Simulation summary

Formula & Symmetry & System & Functional & Result \\
\hline
intermetallic SmCdGa & P-62m & holes & HSE06 & Seebeck coefficient at 600 K and a carrier concentration of 1e+18 cm⁻³ -23 μV K⁻¹; Seebeck coefficient at 600 K and a carrier concentration of 1e+19 cm⁻³ -23 μV K⁻¹; Seebeck coefficient at 600 K and a carrier concentration of 1e+20 cm⁻³ -22 μV K⁻¹; Seebeck coefficient at 600 K and a carrier concentration of 1e+21 cm⁻³ 32 μV K⁻¹ \\
intermetallic Y3Ga5Al6 & Pmmn & - & r2SCAN & plasma frequency 3.14 eV; root-mean-square Fermi velocity 5.62 ×10⁵ m/s; electrical resistivity times electron MFP 31.1 ×10⁻¹⁶ Ω m²; ħω_p,min 2.89 eV; ω_p,max 3.58 eV; electrical resistivity times electron mean free path (ρ·λ) for transport along the best axis 26.0 ×10⁻¹⁶ Ω m² \\